{"formula": "RbTlTeCl6", "sg": "P-31c, no. 163", "xc": "r2SCAN+rVV10", "average atomic basin volume of rubidium from Bader analysis [Å^3]": 29.5, "average atomic basin volume of thallium from Bader analysis [Å^3]": 33.1, "average atomic basin volume of tellurium from Bader analysis [Å^3]": 17.1, "average atomic basin volume of chlorine from Bader analysis [Å^3]": 34.0}